First-principles data

| crystal | space group | method | remark | result |
|---|---|---|---|---|
| Mn2FeIn | #216 | r2SCAN meta-GGA | not the ground state | cell volume (16 atoms) 250.4 Å³; volume per atom 15.65 Å³ |
| ordered Mg0.25Hg0.75S0.5Se0.5 | #160 | WC | - | cell volume (hexagonal axes) 651.3 Å³; number of atoms in the cell 24; volume per atom 27.14 Å³ |
| Pt12SnPb3 | #229 | r2SCAN meta-GGA | - | cell volume (32 atoms) 544.0 Å³; volume per atom 17.00 Å³ |
| boron monophosphide (BP) | #194 | rev-vdW-DF2 | - | cell volume (Z = 2) 63.33 Å³ |
| Ba2Cu6In | #164 | r2SCAN meta-GGA | - | cell volume (9 atoms) 183.8 Å³; volume per atom 20.42 Å³ |
| SrBiNbO5 | #14 | r2SCAN+rVV10 | - | cell volume (32 atoms) 512.6 Å³; volume per atom 16.02 Å³ |
| MgY5Mn3Ni3 | Imm2 | DFT (PBEsol) | - | cell volume (24 atoms) 456.4 Å³ |
| NdVSbO | P4/nmm | r2SCAN meta-GGA | - | cell volume 163.4 Å³; number of atoms in the cell 8 |